First-principles data

Ba7Ti4O15 [I4/mmm] by a learned potential, on slabs that it relaxed and DFT didn't → mean surface energy of the equilibrium shape, from slabs that a learned potential relaxed and DFT didn't 0.81 J/m², share of the equilibrium shape on its main form of face, from slabs that a learned potential relaxed and DFT didn't 52 %, flatness of the equilibrium shape, from slabs that a learned potential relaxed and DFT didn't 1.96, elongation of the equilibrium shape, from slabs that a learned potential relaxed and DFT didn't 1, sphericity of the equilibrium shape, from slabs that a learned potential relaxed and DFT didn't 0.81